Calculated properties

formula	space group	functional	result
Zr3NiO	Cmcm	PBEsol	volume of the unit cell 312.2 Å³; number of formula units Z 4; volume per atom 15.61 Å³
NdCr19O48	#146	r2SCAN+U	volume of the unit cell (hexagonal axes) 3172 Å³; number of atoms in the cell 204
LuSbO4	I41/a	MACE-MPA-0 (machine-learned potential)	volume of the unit cell 296.1 Å³; number of atoms in the cell 24
InAl2C	#12	SevenNet-l3i5 (machine-learned potential)	volume of the unit cell 139.4 Å³; number of atoms in the cell 8
FePd4Cu3	#123	r²SCAN	volume of the unit cell (8 atoms) 106.9 Å³; volume per atom 13.36 Å³
Cu8ZnSi	I4/mmm	r²SCAN	volume of the unit cell 478.4 Å³; number of formula units Z 4
K2GeF6	#164	r²SCAN	volume of the unit cell 125.8 Å³; number of atoms in the cell 9; volume per atom 13.97 Å³
Sr4MgIn3	R-3m	PBEsol	volume of the unit cell (hexagonal axes) 781.0 Å³; number of formula units Z 3
CuBiTeSe	#26	PBE	volume of the unit cell 234.6 Å³; number of atoms in the cell 8; volume per atom 29.32 Å³
Ba3V4O13	C2/c	r2SCAN+D3	volume of the unit cell 1326 Å³; number of formula units Z 4; volume per atom 16.57 Å³
Pt2BeSi3	#115	r²SCAN	volume of the unit cell (6 atoms) 90.18 Å³
LaLuS2	#123	MACE-MPA-0 (machine-learned potential)	volume of the unit cell 91.13 Å³; number of formula units Z 1; volume per atom 22.78 Å³